Simulation summary

## orthorhombic tridymite (SiO2) (C2221), -2% uniaxial strain along [001]
rMGGAC results
theoretical band-gap energy: 6.8 eV
experiment: unstrained SiO2 (amorphous, fused silica): band gap 9.0 eV (298 K)

## La3MgAlSe7 (P63)
r2SCAN+rVV10 results
CBM effective mass: 1.10 m_e

## iron palladium antimonide (FePdSb<sub>4</sub>) (P2<sub>1</sub>2<sub>1</sub>2, #18)
DFT-r2SCAN results
total magnetic moment per atom: 0.0 μ_B/atom

## intermetallic NbCoSn (F-43m, #216)
r2SCAN+SOC results
remark: The undoped crystal's own electrons and holes change the coefficient by 10 μV/K or more up to 10¹⁹ per cm³ at 900 K, and the second set's often at heavier doping and lower temperature too. Those values hang on the gap, and on giving electrons and holes the same relaxation time. HSE06 gives these bands a gap of 1.41 eV
relaxation-time-normalized electrical conductivity of the undoped crystal at 600 K: 0.00041 ×10¹⁸ per Ω m s
relaxation-time-normalized electrical conductivity of the undoped crystal at 900 K: 0.032 ×10¹⁸ per Ω m s

## TlPuO<sub>5</sub>As (C2/c, #15)
r2SCAN+U results
opposite-spin valence band edge below the VBM: 0.56 eV
width of the fully spin-polarized energy window above the CBM: 1.45 eV

## intermetallic Fe<sub>7</sub>Co (C2/m, #12)
DFT-r2SCAN results
Co atomic magnetic moment μ(Co): 1.93 Bohr magnetons

## cesium platinum carbide (Cs<sub>2</sub>PtC<sub>2</sub>) (P-3m1, #164), mobile electrons
r2SCAN+SOC results
remark: The undoped crystal's own electrons and holes change the coefficient by 10 μV/K or more up to 10¹⁸ per cm³ at 900 K, and the second set's often at heavier doping and lower temperature too. Those values hang on the gap, and on giving electrons and holes the same relaxation time. r2SCAN usually makes a gap too narrow. HSE06 gives these bands a gap of 1.53 eV
maximum S²σ/τ at 300 K: 17 ×10¹⁰ W/(m K² s)
maximum S²σ/τ at 600 K: 42 ×10¹⁰ W/(m K² s)
maximum S²σ/τ at 900 K: 65 ×10¹⁰ W/(m K² s)

## ordered Ge<sub>0.3125</sub>Si<sub>0.6875</sub> (Cm, #8), indium on the germanium site, site 2a at 0.87 0 0.06
r2SCAN with HSE06 band edges results
number of unpaired electrons in the 0 charge state: 1
number of unpaired electrons in the -1 charge state: 0.00

## rubidium thallium copper fluoride (Rb<sub>4</sub>TlCu<sub>3</sub>F<sub>12</sub>) (Im-3m, #229)
r2SCAN+U results
avg. Bader vol. (Rb): 23.1 Å³
avg. Bader vol. (Tl): 18.1 Å³
avg. Bader vol. (Cu): 8.8 Å³
avg. Bader vol. (F): 13.8 Å³

## calcium gold oxide (CaAu<sub>2</sub>O<sub>4</sub>) (I4<sub>1</sub>/a, #88)
r2SCAN+SOC results
n<sub>i</sub> at 900 K: 5.2e+15 cm^-3

## hexagonal Li<sub>3</sub>P (P6<sub>3</sub>/mmc, #194), oxygen on the phosphorus site
DD-RSH-CAM results
transition level ε(0/1+) measured from the VBM: 1.65 eV
donor ionization energy (0/1+): 0.04 eV

## CrPt2Cu (I4/mmm)
r2SCAN+SOC results
E<sub>MAE</sub>: 0.91 meV per magnetic atom